DFT results

When mixed-valence perovskite AuCsBr₃ is calculated with r²SCAN + SOC (remark: The undoped crystal's own electrons and holes change the coefficient by 10 μV/K or more up to 10¹⁹ per cm³ at 600 K and up to 10¹⁹ at 900 K, and the second set's often at heavier doping and lower temperature too. Those values hang on the gap, and on giving electrons and holes the same relaxation time. r2SCAN usually makes a gap too narrow. HSE06 gives these bands a gap of 0.72 eV), the intrinsic Seebeck coefficient at 300 K is -32 μV K⁻¹, the intrinsic Seebeck coefficient at 600 K is -21 μV K⁻¹ and the intrinsic Seebeck coefficient at 900 K is -14 μV K⁻¹. We ran HSE06 on ZrBa₅N₄F₂ (Amm2) and found that its calculated electronic band gap is 1.81 eV. We ran HSE06 on H in an interstitial position (Hᵢ) in α-germanium(II) selenide (Pnma) and found that its transition level ε(+1/-1) measured from the VBM is 0.95 eV and its transition level ε(+1/-1) measured down from the CBM is 0.41 eV. We ran r²SCAN+U+rVV10 on VAgI₄ (C2/m) and found that its DOS at the Fermi level (SOC included) is 0.62 per eV per atom. When the ScAlN₂ (110) [wurtzite (10-10)]/Cu₂HgSiTe₄ (110) heterointerface is calculated with r²SCAN+rVV10 with HSE06 band edges, the VBO (ScAlN₂ relative to Cu₂HgSiTe₄) is -1.00 eV and the CBO (ScAlN₂ relative to Cu₂HgSiTe₄) is 2.51 eV. We ran r²SCAN, against HSE06's band edges on Ni incorporated on the Zr sublattice (Ni_Zr) in ZrBi₂O₅ (Pnma) and found that its acceptor level above the VBM is 0.12 eV and its deepest defect level measured from the nearest band edge is 0.18 eV. When n-type conduction in Bi₂AlLiRb₂ (Ibam) is calculated with HSE06 + SOC, the thermopower at 300 K for a doping level of 1e+18 cm⁻³ is -192 μV K⁻¹, the thermopower at 300 K for a doping level of 1e+19 cm⁻³ is -65 μV K⁻¹, the thermopower at 300 K for a doping level of 1e+20 cm⁻³ is -108 μV K⁻¹ and the thermopower at 300 K for a doping level of 1e+21 cm⁻³ is -75 μV K⁻¹. When the (112) surface plane of Sn₃CuCa (I4mm) is calculated with r2SCAN, the γ_surf is 0.43 J/m². When LaAg3In2 (Cmmm) is calculated with SOGGA, the volume is 21.6 Å3/atom. When the (101̄1) surface plane of KPO₂NH (R3̄) (terminated by O (out of O₂N) over H, PNH, ON (out of O₂N) and O, from the bulk band edges) is calculated with r2SCAN, the surface ionization potential (IP) is 7.83 eV. We ran r2SCAN on Si₂SeS₃ (C2/c) and found that its mass density is 2.55 g cm⁻³ and its E_coh is 4.11 eV/atom. When a 2D slab of ZrTl₂Br₆ (R3̄) (thickness of 3 layers) is calculated with HISS+SOC, the calculated smallest valence-to-conduction band gap at the same k-point is 4.054 eV.